DFT results

## monoclinic Ce$_{3}$U$_{2}$O$_{10}$ (C2/m, No. 12)
r2SCAN+U results
volume: 13.6 Å³/atom

## B2NP (P-4m2), +1% uniaxial strain along [001]
GW (G0W0 from PBEsol) results
calculated band gap: 1.37 eV